First-principles data

CsMnGa2(PO4)3·2H2O (C2/c) by r2SCAN+U → highest phonon frequency 3585 cm-1, highest longitudinal phonon frequency at gamma 3585 cm-1, mean phonon frequency 656 cm-1, Debye temperature of the mean phonon frequency 1259 K, widest phonon gap 1843 cm-1, zero point energy 122.1 meV/atom